DFT results

Q: What does PBEsol+DMFT give for ordered HfV2As0.5P0.5 [Amm2] (superlattice period 1 + 1)?
A: The electronic specific heat coefficient is 6.296 mJ/(mol K²).